Formula & Symmetry & Functional & Result \\
\hline
orthorhombic Be$_3$P$_2$ & Pmma & HSE & calculated minimum direct band gap 1.19 eV \\
tetragonal Rh$_5$Zn$_4$Si & P4/mmm & r²SCAN & plasma energy ħω_p 5.15 eV; rms electron group velocity at E$_F$ 6.70 ×10⁵ m/s; product of electrical resistivity ρ and carrier mean free path λ 12.8 ×10⁻¹⁶ Ω m²; plasma frequency along the direction where it is lowest 3.73 eV; maximum plasma frequency 5.73 eV; figure of merit ρλ along the optimal transport axis 10.3 ×10⁻¹⁶ Ω m² \\
MnFeP2 & P21/m & r²SCAN & mean atoms-in-molecules (AIM) basin volume for Mn 9.3 Å3; mean atoms-in-molecules (AIM) basin volume for Fe 9.5 Å3; mean atoms-in-molecules (AIM) basin volume for P 14.3 Å3 \\
orthorhombic Sc$_3$ZrSi$_3$Bi & Cmcm & r2SCAN+rVV10 & theoretical density 5.42 g/cm3; decomposition energy (negative if stable) 98 meV/atom; E$_{coh}$ per atom 5.27 eV/atom; electronic density of states at the Fermi level N(E$_F$) 0.53 per eV per atom \\